Computed values

With r²SCAN+rVV10 with HSE06 band edges, we obtain for a La vacancy in LaSb₃Te₆ (P2₁/m) (in the growth that favours it most) a defect formation energy at the valence band maximum (q = +1) of 1.44 eV, a defect formation energy at the valence band maximum (q = 0) of 1.23 eV, a defect formation energy at the valence band maximum (q = -1) of 1.24 eV and a defect formation energy at the valence band maximum (q = -3) of 1.58 eV.